PdNiGe in P4/nmm, tetragonal
functional: r²SCAN+rVV10
volume of the conventional unit cell: 80.05 Å³
number of atoms in the cell: 6

CuHgMnO4 in Cmcm, orthorhombic
functional: PBE+U
volume of the conventional unit cell (Z = 4): 383.9 Å³
volume per atom: 13.71 Å³

SrAuAs in P6_3/mmc, hexagonal
functional: r2SCAN
volume of the conventional unit cell: 148.6 Å³
number of formula units Z: 2

AgMnF4 in P-1
functional: r²SCAN+U
volume of the conventional unit cell: 85.56 Å³
number of formula units Z: 1
volume per atom: 14.26 Å³

NaScRuH6 in F-43m, cubic
functional: WC
volume of the conventional unit cell (Z = 4): 298.1 Å³
volume per atom: 8.280 Å³

Li3LaAs2 in P-3m1, trigonal
functional: r2SCAN
volume of the conventional unit cell: 115.6 Å³
number of formula units Z: 1

AuCrS2 in R-3m, rhombohedral
functional: PET-OMat-S (machine-learned potential)
volume of the conventional unit cell (hexagonal axes, Z = 3): 232.5 Å³

SrMgNiGa in R3m, rhombohedral
functional: PBEsol
volume of the conventional unit cell (hexagonal axes, Z = 3): 272.3 Å³